First-principles data

Hg₂Sn₂BiAs₃ in C2 | rSCAN (remark: doubtful: it includes the strain energy of another functional's geometry) | alloy formation enthalpy from the I4̄2d parent compounds HgSnAs₂ and HgSnBi₂: 19.35 meV per atom